Simulation summary

Compound  Symmetry  System  Theory  Result
BaSr5O6  C2/m  electrons  HSE06 + SOC  peak τ-scaled power factor σS²/τ at 300 K 11 ×10¹⁰ W/(m K² s); peak τ-scaled power factor σS²/τ at 600 K 30 ×10¹⁰ W/(m K² s); peak τ-scaled power factor σS²/τ at 900 K 52 ×10¹⁰ W/(m K² s)
Ba3Ti2TaO9  P-3m1, No. 164  -  r2SCAN+U  Ti-site Vzz -1.48 ×10²¹ V/m²; asymmetry parameter of the electric field gradient at Ti 0.00; Ti quadrupolar coupling constant CQ (absolute value) 8.85 MHz; Ti NQR frequency ν_NQR (highest line) 1.90 MHz; Ta-site Vzz -0.33 ×10²¹ V/m²; asymmetry parameter of the electric field gradient at Ta 0.00
ZrNb2Si2C5  P3m1  As substituting for C (next to 4 Nb), 1 in 20  HSE  electronic density of states near the Fermi level (within about 0.4 eV) 0.204 states/eV per atom
V3FeIr6  P21/m, No. 11  -  r²SCAN  modulus of the Fe atomic spin moment with SO coupling 2.95 Bohr magnetons; net μ_spin (SOC) 0.98 μB per formula unit